formula & space group & method & remark & share of the crystal's semilocal gap that the face keeps [%] \\
\hline
In2SiTe6 & C2/c & derived from a search for surface states (r²SCAN+rVV10) & may differ on a face or cut of like energy & 100 \\